First-principles data

Crystal & Symmetry & Functional & Result \\
\hline
BiISe & No. 62 & r2SCAN+rVV10 & F_vib(50 K) 16 meV per atom; F_vib(100 K) 6 meV per atom; F_vib(200 K) -27 meV per atom; F_vib(298 K) -72 meV per atom; F_vib(600 K) -254 meV per atom; F_vib(1000 K) -556 meV per atom \\
Mn2FeF6 & P42/mnm & r2SCAN+U & F_vib(50 K) 45 meV per atom; F_vib(100 K) 43 meV per atom; F_vib(200 K) 30 meV per atom; F_vib(298 K) 8 meV per atom; F_vib(600 K) -101 meV per atom; F_vib(1000 K) -303 meV per atom \\
CeO₃Sr & No. 62 & DFT (r2SCAN) & F_vib(50 K) 46 meV per atom; F_vib(100 K) 43 meV per atom; F_vib(200 K) 29 meV per atom; F_vib(298 K) 6 meV per atom; F_vib(600 K) -105 meV per atom; F_vib(1000 K) -310 meV per atom \\
Ba3MgGe2 & Ibam & DFT (r2SCAN) & F_vib(50 K) 18 meV per atom; F_vib(100 K) 10 meV per atom; F_vib(200 K) -20 meV per atom; F_vib(298 K) -62 meV per atom; F_vib(600 K) -234 meV per atom; F_vib(1000 K) -523 meV per atom \\
Ag₂AlInSe₄ & No. 82 & r2SCAN+rVV10 & F_vib(50 K) 26 meV per atom; F_vib(100 K) 19 meV per atom; F_vib(200 K) -8 meV per atom; F_vib(298 K) -45 meV per atom; F_vib(600 K) -203 meV per atom; F_vib(1000 K) -472 meV per atom \\
CeMgNi₄ & No. 216 & DFT (r2SCAN) & F_vib(50 K) 32 meV per atom; F_vib(100 K) 29 meV per atom; F_vib(200 K) 11 meV per atom; F_vib(298 K) -17 meV per atom; F_vib(600 K) -146 meV per atom; F_vib(1000 K) -377 meV per atom \\
Sr4SnO6 & R-3c & DFT (r2SCAN) & F_vib(50 K) 49 meV per atom; F_vib(100 K) 47 meV per atom; F_vib(200 K) 34 meV per atom; F_vib(298 K) 13 meV per atom; F_vib(600 K) -93 meV per atom; F_vib(1000 K) -290 meV per atom \\
AlBa₂O₅Y & No. 14 & DFT (r2SCAN) & F_vib(50 K) 56 meV per atom; F_vib(100 K) 54 meV per atom; F_vib(200 K) 40 meV per atom; F_vib(298 K) 19 meV per atom; F_vib(600 K) -86 meV per atom; F_vib(1000 K) -280 meV per atom \\
Al₅S₁₂Y₃ & No. 230 & DFT (r2SCAN) & F_vib(50 K) 46 meV per atom; F_vib(100 K) 44 meV per atom; F_vib(200 K) 32 meV per atom; F_vib(298 K) 10 meV per atom; F_vib(600 K) -96 meV per atom; F_vib(1000 K) -295 meV per atom \\
Ag₂S₂SnTe₂Zn & No. 42 & r2SCAN+rVV10 & F_vib(50 K) 24 meV per atom; F_vib(100 K) 17 meV per atom; F_vib(200 K) -10 meV per atom; F_vib(298 K) -49 meV per atom; F_vib(600 K) -209 meV per atom; F_vib(1000 K) -482 meV per atom \\
BiSe₃Y & No. 11 & r2SCAN+rVV10 & F_vib(50 K) 21 meV per atom; F_vib(100 K) 14 meV per atom; F_vib(200 K) -12 meV per atom; F_vib(298 K) -51 meV per atom; F_vib(600 K) -212 meV per atom; F_vib(1000 K) -487 meV per atom \\
FePtSbO6 & P-31c & r2SCAN+U & F_vib(50 K) 74 meV per atom; F_vib(100 K) 73 meV per atom; F_vib(200 K) 66 meV per atom; F_vib(298 K) 52 meV per atom; F_vib(600 K) -24 meV per atom; F_vib(1000 K) -180 meV per atom \\
ScPS4 & P-1 & r2SCAN+rVV10 & F_vib(50 K) 50 meV per atom; F_vib(100 K) 48 meV per atom; F_vib(200 K) 35 meV per atom; F_vib(298 K) 13 meV per atom; F_vib(600 K) -93 meV per atom; F_vib(1000 K) -291 meV per atom \\
AsO₅Sb & No. 19 & DFT (r2SCAN) & F_vib(50 K) 79 meV per atom; F_vib(100 K) 78 meV per atom; F_vib(200 K) 70 meV per atom; F_vib(298 K) 55 meV per atom; F_vib(600 K) -23 meV per atom; F_vib(1000 K) -181 meV per atom \\
CdO₄Zn₃ & No. 31 & DFT (r2SCAN) & F_vib(50 K) 56 meV per atom; F_vib(100 K) 53 meV per atom; F_vib(200 K) 41 meV per atom; F_vib(298 K) 20 meV per atom; F_vib(600 K) -81 meV per atom; F_vib(1000 K) -272 meV per atom \\
Ca(H2PO4)2·H2O & P-1 & r2SCAN+rVV10 & F_vib(50 K) 162 meV per atom; F_vib(100 K) 161 meV per atom; F_vib(200 K) 154 meV per atom; F_vib(298 K) 143 meV per atom; F_vib(600 K) 83 meV per atom; F_vib(1000 K) -40 meV per atom \\
Ag₃F₇Pt & No. 8 & DFT (r2SCAN) & F_vib(50 K) 41 meV per atom; F_vib(100 K) 36 meV per atom; F_vib(200 K) 15 meV per atom; F_vib(298 K) -15 meV per atom; F_vib(600 K) -148 meV per atom; F_vib(1000 K) -381 meV per atom \\
Ag₅AuF₈ & No. 82 & DFT (r2SCAN) & F_vib(50 K) 31 meV per atom; F_vib(100 K) 25 meV per atom; F_vib(298 K) -33 meV per atom; F_vib(600 K) -180 meV per atom; F_vib(1000 K) -433 meV per atom \\
ZnMnAsO6 & P-31c & r2SCAN+U & F_vib(50 K) 72 meV per atom; F_vib(100 K) 71 meV per atom; F_vib(200 K) 64 meV per atom; F_vib(298 K) 50 meV per atom; F_vib(600 K) -29 meV per atom; F_vib(1000 K) -187 meV per atom \\
FLiNaNiO₄P & No. 14 & r2SCAN+U & F_vib(50 K) 78 meV per atom; F_vib(100 K) 77 meV per atom; F_vib(200 K) 69 meV per atom; F_vib(298 K) 54 meV per atom; F_vib(600 K) -26 meV per atom; F_vib(1000 K) -186 meV per atom \\
BaLaN₇Si₄ & No. 186 & DFT (r2SCAN) & F_vib(50 K) 89 meV per atom; F_vib(100 K) 88 meV per atom; F_vib(200 K) 81 meV per atom; F_vib(298 K) 67 meV per atom; F_vib(600 K) -4 meV per atom; F_vib(1000 K) -151 meV per atom \\
PtSe₄ & No. 14 & r2SCAN+rVV10 & F_vib(50 K) 27 meV per atom; F_vib(100 K) 23 meV per atom; F_vib(200 K) 1 meV per atom; F_vib(298 K) -31 meV per atom; F_vib(600 K) -175 meV per atom; F_vib(1000 K) -424 meV per atom \\
Au₂Lu & No. 139 & DFT (r2SCAN) & F_vib(50 K) 15 meV per atom; F_vib(100 K) 7 meV per atom; F_vib(200 K) -24 meV per atom; F_vib(298 K) -68 meV per atom; F_vib(600 K) -247 meV per atom; F_vib(1000 K) -543 meV per atom \\
AlO₆TeY & No. 163 & DFT (r2SCAN) & F_vib(50 K) 78 meV per atom; F_vib(100 K) 77 meV per atom; F_vib(200 K) 70 meV per atom; F_vib(298 K) 58 meV per atom; F_vib(600 K) -15 meV per atom; F_vib(1000 K) -166 meV per atom \\